First-principles data

Co3Pd [Immm, No. 71]; PBEsol (remark: another spin order may be lower); total spin moment per formula unit: 5.53 μB
barium iron tantalate [P4/mmm, No. 123]; PBE (remark: other calculations of this phase find no net moment); magnetic moment: 4.14 μB/formula unit
K3Mg2F7 [I4/mmm, No. 139]; r2SCAN+rVV10; total moment μ_tot: 0.00 μB per formula unit
C40 niobium disilicide; BEEF-vdW; magnetic moment per formula unit: 0.00 μB
K2Pb2O3 [I213, No. 199]; r²SCAN; total spin moment: 0.00 μB per formula unit
Cu3In3O8 [P21/c, No. 14]; r2SCAN+rVV10; net moment: 0.00 μB/formula unit
YIrAl [Pnma]; r²SCAN; total magnetic moment per formula unit: 0.00 μB
SrTiF6 [R-3]; r²SCAN; total spin moment: 0.00 μB per formula unit